{"compound": "triclinic B7CuF32Ga8", "space_group": "P1", "method": "r²SCAN", "remark": "the magnetic order is undecided", "magnetic moment [μB per formula unit]": 2.00}
{"compound": "monoclinic B4H2O7", "space_group": "P2_1", "method": "r²SCAN", "net magnetic moment [μB per formula unit]": 0.00}
{"compound": "KBa2V2F11", "space_group": "C2/m", "method": "r²SCAN+U", "total spin moment [μB per formula unit]": 0.00}
{"compound": "rhombohedral BaHgO2", "space_group": "R-3m", "method": "r²SCAN+rVV10", "net magnetic moment [μB per formula unit]": 0.00}
{"compound": "orthorhombic CaFeO8V3", "space_group": "Cmc2_1", "method": "r²SCAN", "remark": "another spin order may be lower", "total spin moment per formula unit [μB]": 3.15}
{"compound": "monoclinic CoFeNi4Pt3", "space_group": "Cm", "method": "HSE12", "remark": "another spin order may be lower", "net moment per formula unit [μB]": 10.60}
{"compound": "InNbO4", "space_group": "P2/c", "method": "GGA-PBE", "net magnetic moment [μB per formula unit]": 0.00}
{"compound": "orthorhombic Cu2NiSr3", "space_group": "Pnma", "method": "r²SCAN", "total spin moment [μB per formula unit]": 0.00}